DFT results

Crystal	Space group	Case	Method	Result
RuAgCu2	-	thin film exposing the (11-20) face, about 8 Å thick, with platinum in place of the outermost silver	HISS	density of states within about 0.2 eV of the Fermi level 0.322 states/eV per atom
Hf2VC3 (110) surface	I4/mmm	t_film = 6.7 Å	DFT-HSE06	density of states within about 0.2 eV of the Fermi level 0.234 states/eV per atom
CaRuFeP2	I-4m2	-	DFT-r2SCAN	density of states within about 0.2 eV of the Fermi level 0.331 states/eV per atom; shear modulus (Hill average) 80.21 GPa; Young's modulus (Hill average) 188.8 GPa; elastic constant C11 290.9 GPa; elastic constant C12 99.66 GPa; elastic constant C13 47.68 GPa
Ca2SnPbAsP	P4mm	(001) biaxial strain, ε = +1%	SCAN+rVV10	density of states within about 0.2 eV of the Fermi level 0.238 states/eV per atom
CoGe2	Fm-3m	-	DFT (LDA)	density of states within about 0.2 eV of the Fermi level 0.436 states/eV per atom; mean Fermi velocity 6.180 10⁵ m/s
kotulskite (PdTe)	P6_3/mmc	(10-10) face, t_film = 14.4 Å	DFT-HSE06	density of states within about 0.2 eV of the Fermi level 0.331 states/eV per atom
HgScAu2Si2	P-6m2	+4.5% (0001) biaxial strain, out-of-plane dimension fixed	DFT-r2SCAN	density of states within about 0.2 eV of the Fermi level 0.297 states/eV per atom; energy relative to the unstrained cell 45.75 meV/atom; mean in-plane stress, positive in tension 7.132 GPa
CaZnSn	P6_3/mmc	-	DFT-HSE06	density of states within about 0.2 eV of the Fermi level 0.088 states/eV per atom
PtCu (110) surface	Pmc2_1	t_film = 11.4 Å	DFT-HSE06	density of states within about 0.2 eV of the Fermi level 0.452 states/eV per atom
BaPdAg2	R-3m	-	DFT (LDA)	density of states within about 0.2 eV of the Fermi level 0.461 states/eV per atom; mean Fermi velocity 5.839 10⁵ m/s
CaSr3Zn2	P4mm	-	optB88-vdW	density of states within about 0.2 eV of the Fermi level 0.811 states/eV per atom
La2TaNb3Ru4	C222	-	HSEsol+SOC	density of states within about 0.2 eV of the Fermi level 0.614 states/eV per atom
CaRuAsF (101) surface	P4/nmm	t_film = 10.8 Å	GAM	density of states within about 0.2 eV of the Fermi level 0.312 states/eV per atom
Ba2Au4ZnGaIn2	C222	-	DFT-PBEsol	density of states within about 0.2 eV of the Fermi level 0.550 states/eV per atom
HfGaAs	P4/nmm	-	r2SCAN+SOC	density of states within about 0.2 eV of the Fermi level 0.542 states/eV per atom
ZnPtAl5	P4/mmm	-	r2SCAN-L	density of states within about 0.2 eV of the Fermi level 0.390 states/eV per atom